Simulation summary

Task: estimate the Boltzmann equation in the hybrid HSE06, with Lu's mass set to 114.8 result for lutetium copper indium oxide (LuCu3In2O6) [C2/m] (temperature: 300, grain: 50, mass of: Lu, mass: 114.8).
Answer: share of the lattice thermal conductivity that is tunnelling between modes at 300 K by the Boltzmann equation in HSE06, with one element's mass changed 1.00 %, share of the heat-carrying phonons' scattering that is by four-phonon collisions at 300 K by the Boltzmann equation in HSE06, with one element's mass changed 12.0 %, free path beyond which half of the heat is carried at 300 K by the Boltzmann equation in HSE06, with one element's mass changed 247.7 nm, lattice thermal conductivity along a at 300 K by the Boltzmann equation in HSE06, with one element's mass changed 19.98 W/(m K), lattice thermal conductivity along b at 300 K by the Boltzmann equation in HSE06, with one element's mass changed 19.12 W/(m K) and lattice thermal conductivity along c at 300 K by the Boltzmann equation in HSE06, with one element's mass changed 36.17 W/(m K)